Calculated properties

marcasite-type ruthenium diphosphide (RuP2) in No. 58
functional: PET-OMAD-S (machine-learned potential)
lowest ω_opt(Γ) (< 0 if imaginary): 165.2 cm-1
linear CTE α_avg (300 K): 4.785 ppm/K
overall Grueneisen parameter (T = 300 K): 1.037
constant-pressure heat capacity at 300 K: 62.97 J/(mol K)
standard entropy at 298.15 K: 60.39 J/(mol K)

CaCu5 in P6/mmm
functional: DFT (PBEsol)
lowest ω_opt(Γ) (< 0 if imaginary): 104.2 cm-1
linear CTE α_avg (300 K): 14.46 ppm/K
overall Grueneisen parameter (T = 300 K): 1.661
constant-pressure heat capacity at 300 K: 146.46 J/(mol K)
standard entropy at 298.15 K: 203.58 J/(mol K)